Computed values

P6/mmm TiB2(10-11) on I-42d CdSnP2(110) / r²SCAN+rVV10 / shortest distance across: 1.92 Å / interface dipole: 0.06 eV